Simulation summary

* Ca3Rh2Sb3 (space group Cmcm): r2SCAN first-neighbor distance r(Rh–Sb) 2.61 Å, first-neighbor distance r(Ca–Rh) 3.18 Å, first-neighbor distance r(Ca–Sb) 3.18 Å